Simulation summary

Sr₂.₇Ba₀.₃V₂O₈ (R3̄m), disordered solid solution by r2SCAN (remark: The cell didn't keep the structure that is given, since the atoms of one kind of site moved 0.20 Å together, so its values are those of a distorted form) => mean lengths of the given structures bonds (Sr–O) 2.73 Å, mean lengths of the given structures bonds (Ba–O) 2.80 Å
GaTe0.114S0.886 (P63/mmc), random alloy by r2SCAN+rVV10 (remark: The cell didn't keep the structure that is given, since the atoms of one kind of site moved 0.13 Å together, so its values are those of a distorted form) => mean lengths of the given structures bonds (Ga–Te) 2.61 Å, mean lengths of the given structures bonds (Ga–S) 2.34 Å
SrAg₀.₇₃₃Cu₀.₂₆₇SF (P4/nmm), disordered solid solution by r2SCAN (remark: The cell didn't keep the structure that is given, since its atoms moved up to 1.4 Å from their sites, so its values are those of a distorted form) => mean lengths of the given structures bonds (Ag–Ag) 3.00 Å, mean lengths of the given structures bonds (Ag–Cu) 3.04 Å, mean lengths of the given structures bonds (Ag–S) 2.75 Å, mean lengths of the given structures bonds (Cu–Cu) 2.56 Å, mean lengths of the given structures bonds (Cu–S) 2.84 Å
SrHf₀.₈₇₅Sn₀.₁₂₅O₃ (I4/mcm), disordered solid solution by r2SCAN (remark: The cell didn't keep the structure that is given, since the atoms of one kind of site moved 0.33 Å together, so its values are those of a distorted form) => mean lengths of the given structures bonds (Hf–O) 2.08 Å, mean lengths of the given structures bonds (Sn–O) 2.06 Å